Simulation summary

C-type scandium sesquioxide, F-on-O substitution, growth conditions giving the lowest defect formation energy / r2SCAN with HSE06 band edges / energy of defect formation with the Fermi level at the gap centre -1.57 eV
MgCd3Te4 (P-43m), Nd on Cd's site, in the growth that favours it most / r2SCAN+rVV10 with HSE06 band edges / energy of defect formation with the Fermi level at the gap centre 1.16 eV
GaAl₄Sb₅ (No. 44), missing Ga atom, growth conditions giving the lowest defect formation energy / r2SCAN+rVV10 with HSE06 band edges (remark: further charges may be stable) / energy of defect formation with the Fermi level at the gap centre 2.04 eV
Mg₂SnGeP₄ (No. 82), Sn antisite on the Ge site, growth conditions giving the lowest defect formation energy / r2SCAN with HSE06 band edges / energy of defect formation with the Fermi level at the gap centre 0.03 eV
NaY(PO4)F (C2/m), F vacancy, in the growth that favours it most / r2SCAN with HSE06 band edges (remark: further charges may be stable) / energy of defect formation with the Fermi level at the gap centre 0.23 eV
ZnWO₃F₂ (No. 63), H interstitial, growth conditions giving the lowest defect formation energy / r2SCAN with HSE06 band edges / energy of defect formation with the Fermi level at the gap centre -0.34 eV
BeZnSi2As4 (I-4), Be on Zn's site, in the growth that favours it most / r2SCAN with HSE06 band edges / energy of defect formation with the Fermi level at the gap centre -0.01 eV
NbSbO₄ (No. 33), missing Sb atom, growth conditions giving the lowest defect formation energy / r2SCAN with HSE06 band edges (remark: further charges may be stable) / energy of defect formation with the Fermi level at the gap centre 1.36 eV
Ag₂MgSiSe₃S (No. 8), F-on-S substitution, growth conditions giving the lowest defect formation energy / r2SCAN with HSE06 band edges / energy of defect formation with the Fermi level at the gap centre 1.70 eV
W2O3(PO4)2 (Pnma), O vacancy, site 4c at 0.33 0.25 0.52, in the growth that favours it most / r2SCAN with HSE06 band edges (remark: further charges may be stable) / energy of defect formation with the Fermi level at the gap centre -1.23 eV
Sr₂TiO₃F₂ (No. 129), missing Ti atom, growth conditions giving the lowest defect formation energy / r2SCAN with HSE06 band edges / energy of defect formation with the Fermi level at the gap centre 3.68 eV
strontium selenite (No. 14), Na-on-Sr substitution, growth conditions giving the lowest defect formation energy / r2SCAN+rVV10 with HSE06 band edges (remark: further charges may be stable) / energy of defect formation with the Fermi level at the gap centre -0.36 eV
magnesium carbodiimide (No. 194), Si-on-N substitution, growth conditions giving the lowest defect formation energy / r2SCAN with HSE06 band edges (remark: further charges may be stable) / energy of defect formation with the Fermi level at the gap centre 7.72 eV
pyrochlore scandium pyrosilicate, O interstitial, growth conditions giving the lowest defect formation energy / r2SCAN with HSE06 band edges (remark: further charges may be stable) / energy of defect formation with the Fermi level at the gap centre 4.24 eV
Se₂S (No. 5), Cl-on-S substitution, growth conditions giving the lowest defect formation energy / r2SCAN+rVV10 with HSE06 band edges / energy of defect formation with the Fermi level at the gap centre 1.33 eV
Ca₄As₃ (No. 55), missing As atom, 4f site at (0, 0.5, 0.12), at the chemical potential limit giving the lowest defect formation energy / r2SCAN+rVV10 with HSE06 band edges / energy of defect formation with the Fermi level at the gap centre 1.25 eV
wurtzite-stannite Cu₂HgSiS₄, Si antisite on the Cu site, growth conditions giving the lowest defect formation energy / r2SCAN with HSE06 band edges (remark: further charges may be stable) / energy of defect formation with the Fermi level at the gap centre 2.66 eV
Sr₄Se₃S (No. 166), Sr interstitial, growth conditions giving the lowest defect formation energy / r2SCAN+rVV10 with HSE06 band edges (remark: further charges may be stable) / energy of defect formation with the Fermi level at the gap centre 1.98 eV
Al₂Si₂O₇ (No. 12), Ti-on-Al substitution, growth conditions giving the lowest defect formation energy / r2SCAN with HSE06 band edges (remark: The perfect crystal gains by a distortion that a defect or a carrier set off in another calculation, so it is probably unstable at 0 K, and these numbers are for the undistorted form; Its formation energy is below zero at every Fermi level, so either the crystal takes up this defect in bulk, or a competing phase that would limit it isn't listed) / energy of defect formation with the Fermi level at the gap centre -0.66 eV
Ca4GeN4 (P21/c), interstitial N, in the growth that favours it most / r2SCAN with HSE06 band edges / energy of defect formation with the Fermi level at the gap centre 1.67 eV
Lu₂Ti₄O₁₁ (No. 15), Sm-on-Lu substitution, growth conditions giving the lowest defect formation energy / r2SCAN with HSE06 band edges (remark: further charges may be stable) / energy of defect formation with the Fermi level at the gap centre 0.27 eV
Ba2TiS4 (P21/m), Cl on S's site, site 2e at 0.63 0.25 0.95, in the growth that favours it most / r2SCAN+rVV10 with HSE06 band edges (remark: further charges may be stable) / energy of defect formation with the Fermi level at the gap centre 0.68 eV
alpha-SrCN2 (Pnma), Mn on Sr's site, in the growth that favours it most / r2SCAN with HSE06 band edges (remark: further charges may be stable) / energy of defect formation with the Fermi level at the gap centre 1.64 eV
BiZnO3 (R3), Bi vacancy, site 3a at 0 0 0.28, in equilibrium with the phases into which the crystal would decompose / r2SCAN with HSE06 band edges / energy of defect formation with the Fermi level at the gap centre -1.32 eV
AgScS₂ (No. 164), F-on-S substitution, growth conditions giving the lowest defect formation energy / r2SCAN with HSE06 band edges / energy of defect formation with the Fermi level at the gap centre 1.09 eV
AgBi₃O₂(PO₄)₂ (No. 1), Bi antisite on the Ag site, at the chemical potentials of the host's decomposition phases / r2SCAN with HSE06 band edges (remark: further charges may be stable) / energy of defect formation with the Fermi level at the gap centre 1.15 eV
chalcopyrite Ga2AsP (I-42d), Cr on Ga's site, in the growth that favours it most / r2SCAN with HSE06 band edges / energy of defect formation with the Fermi level at the gap centre 1.43 eV
Mg3BN3 (P63/mmc), Al on Mg's site, site 2b at 0 0 0.25, in the growth that favours it most / r2SCAN with HSE06 band edges / energy of defect formation with the Fermi level at the gap centre -0.54 eV
AlSiP₃ (No. 62), missing Al atom, growth conditions giving the lowest defect formation energy / r2SCAN with HSE06 band edges (remark: further charges may be stable) / energy of defect formation with the Fermi level at the gap centre 2.59 eV
Ba₃SrZn₂W₂O₁₂ (No. 160), K-on-Ba substitution, 3a position (0, 0, 0.25), optimal growth conditions for forming this defect / r2SCAN with HSE06 band edges / energy of defect formation with the Fermi level at the gap centre 0.20 eV
TiGeO₄ (No. 65), missing Ge atom, growth conditions giving the lowest defect formation energy / r2SCAN with HSE06 band edges / energy of defect formation with the Fermi level at the gap centre 4.97 eV
C₈H₈Cu₂N₈ (No. 14), O-on-N substitution, Wyckoff 4e, x = 0.06, y = 0.2, z = 0.72, equilibrated with the competing phases the compound would decompose into / r2SCAN+rVV10 with HSE06 band edges / energy of defect formation with the Fermi level at the gap centre 1.87 eV